Computed values

| Compound | Space group | Method | Result |
|---|---|---|---|
| Nb₂VCN₂ | P-6m2, no. 187 | r2SCAN meta-GGA | DOS within ~0.2 eV of E_F 0.407 states/eV per atom; orientationally averaged unscreened plasma frequency 3.742 eV; ω_p (basal plane) 4.445 eV; ω_p ∥ c 1.581 eV; ρ_0λ averaged over transport directions 15.00 10⁻¹⁶ Ω m²; in-plane ρ_0 × λ (⊥ c) 10.73 10⁻¹⁶ Ω m² |
| PbV₃O₆(PO₄) | Pna2₁, no. 33 | HSE06 hybrid DFT | formation energy per atom -2.34 eV atom⁻¹ |